Calculated properties

Ba$_2$GaSnN (P2$_1$/m, #11) by r2SCAN+rVV10 => second-order elastic constant C$_{11}$ 86.5 GPa, second-order elastic constant C$_{12}$ 24.7 GPa, second-order elastic constant C$_{13}$ 27.9 GPa, second-order elastic constant C$_{22}$ 92.5 GPa, second-order elastic constant C$_{23}$ 23.5 GPa, second-order elastic constant C$_{33}$ 61.0 GPa
C15H14BrNO4 (P1) by r2SCAN+rVV10 => second-order elastic constant C$_{11}$ 18.5 GPa, second-order elastic constant C$_{12}$ 11.3 GPa, second-order elastic constant C$_{13}$ 9.2 GPa, second-order elastic constant C$_{22}$ 26.3 GPa, second-order elastic constant C$_{23}$ 9.8 GPa, second-order elastic constant C$_{33}$ 19.2 GPa
CaCuAu4Zn2 (R-3m) by r2SCAN meta-GGA => second-order elastic constant C$_{11}$ 154 GPa, second-order elastic constant C$_{12}$ 89.4 GPa, second-order elastic constant C$_{13}$ 62.3 GPa, second-order elastic constant C$_{33}$ 77.2 GPa, second-order elastic constant C$_{44}$ 25.9 GPa, second-order elastic constant C$_{14}$ -18.5 GPa
Sr$_2$Ni(SeO$_3$)$_2$Cl$_2$ (P2$_1$/c, #14) by r2SCAN+U => second-order elastic constant C$_{11}$ 124 GPa, second-order elastic constant C$_{12}$ 40.4 GPa, second-order elastic constant C$_{13}$ 44.4 GPa, second-order elastic constant C$_{22}$ 85.8 GPa, second-order elastic constant C$_{23}$ 46.3 GPa, second-order elastic constant C$_{33}$ 73.4 GPa
SrHg$_2$ (Imma, #74) by r2SCAN meta-GGA => second-order elastic constant C$_{11}$ 74.1 GPa, second-order elastic constant C$_{12}$ 19.5 GPa, second-order elastic constant C$_{13}$ 37.3 GPa, second-order elastic constant C$_{22}$ 34.3 GPa, second-order elastic constant C$_{23}$ 15.0 GPa, second-order elastic constant C$_{33}$ 60.4 GPa
Cs2Mo3O10 (C2/c) by r2SCAN meta-GGA => second-order elastic constant C$_{44}$ 7.0 GPa, second-order elastic constant C$_{55}$ 16.8 GPa, second-order elastic constant C$_{66}$ 6.3 GPa, second-order elastic constant C$_{15}$ -1.7 GPa, second-order elastic constant C$_{25}$ -4.4 GPa, second-order elastic constant C$_{35}$ 1.0 GPa
YNb2Co2 (I4/mmm) by r2SCAN meta-GGA => second-order elastic constant C$_{11}$ 224 GPa, second-order elastic constant C$_{12}$ 124 GPa, second-order elastic constant C$_{13}$ 104 GPa, second-order elastic constant C$_{33}$ 164 GPa, second-order elastic constant C$_{44}$ 53.7 GPa, second-order elastic constant C$_{66}$ 77.1 GPa
Hf$_3$Ru$_4$Al (Pmmm, #47) by r2SCAN meta-GGA => second-order elastic constant C$_{44}$ 136 GPa, second-order elastic constant C$_{55}$ 94.2 GPa, second-order elastic constant C$_{66}$ 92.6 GPa
CaScSe$_2$ (P4/nmm, #129) by r2SCAN meta-GGA => second-order elastic constant C$_{11}$ 122 GPa, second-order elastic constant C$_{12}$ 60.2 GPa, second-order elastic constant C$_{13}$ 20.1 GPa, second-order elastic constant C$_{33}$ 146 GPa, second-order elastic constant C$_{44}$ 30.9 GPa, second-order elastic constant C$_{66}$ 68.7 GPa
SrMg$_2$Zn$_6$ (Immm, #71) by r2SCAN meta-GGA => second-order elastic constant C$_{11}$ 39.7 GPa, second-order elastic constant C$_{12}$ 29.7 GPa, second-order elastic constant C$_{13}$ 54.3 GPa, second-order elastic constant C$_{22}$ 55.7 GPa, second-order elastic constant C$_{23}$ 35.7 GPa, second-order elastic constant C$_{33}$ 106 GPa
Sc4Pt2Al (R-3m) by r2SCAN meta-GGA => second-order elastic constant C$_{11}$ 158 GPa, second-order elastic constant C$_{12}$ 102 GPa, second-order elastic constant C$_{13}$ 72.0 GPa, second-order elastic constant C$_{33}$ 166 GPa, second-order elastic constant C$_{44}$ 48.7 GPa, second-order elastic constant C$_{14}$ -0.8 GPa
Y4As3Se (I4/mmm) by r2SCAN meta-GGA => second-order elastic constant C$_{11}$ 199 GPa, second-order elastic constant C$_{12}$ 26.0 GPa, second-order elastic constant C$_{13}$ 25.9 GPa, second-order elastic constant C$_{33}$ 197 GPa, second-order elastic constant C$_{44}$ 43.9 GPa, second-order elastic constant C$_{66}$ 44.0 GPa
Na$_2$SrV$_4$O$_{12}$ (P4/nbm, #125) by r2SCAN meta-GGA => second-order elastic constant C$_{11}$ 87.3 GPa, second-order elastic constant C$_{12}$ 29.3 GPa, second-order elastic constant C$_{13}$ 28.9 GPa, second-order elastic constant C$_{33}$ 59.1 GPa, second-order elastic constant C$_{44}$ 30.2 GPa, second-order elastic constant C$_{66}$ 25.1 GPa
AuScTe$_2$ (P2$_1$/c, #14) by r2SCAN+rVV10 => second-order elastic constant C$_{11}$ 36.9 GPa, second-order elastic constant C$_{12}$ 9.3 GPa, second-order elastic constant C$_{13}$ 25.0 GPa, second-order elastic constant C$_{22}$ 60.9 GPa, second-order elastic constant C$_{23}$ 11.8 GPa, second-order elastic constant C$_{33}$ 72.9 GPa
In2SnO5 (Cmcm) by r2SCAN meta-GGA => second-order elastic constant C$_{44}$ 61.4 GPa, second-order elastic constant C$_{55}$ 72.1 GPa, second-order elastic constant C$_{66}$ 23.9 GPa
CuAuTe$_2$ (C2/m, #12) by r2SCAN+rVV10 (remark: elastically unstable) => second-order elastic constant C$_{44}$ 5.7 GPa, second-order elastic constant C$_{55}$ 29.5 GPa, second-order elastic constant C$_{66}$ -7.8 GPa, second-order elastic constant C$_{15}$ -16.1 GPa, second-order elastic constant C$_{25}$ 4.9 GPa, second-order elastic constant C$_{35}$ -6.1 GPa